ditantalum pentoxide (Ta2O5) (No. 59) | Slack's formula on r2SCAN's elastic constants | lattice thermal conductivity at 300 K by Slack's formula: 2.8 W/(m K) [lab value: Ta2O5 (phase not stated): thermal conductivity = 0.2 W/(m K) (thin film coating, photothermal displacement)]
lanthanum orthoborate (LaBO3) (No. 63) | Slack's formula on r2SCAN's elastic constants | lattice thermal conductivity at 300 K by Slack's formula: 1.4 W/(m K)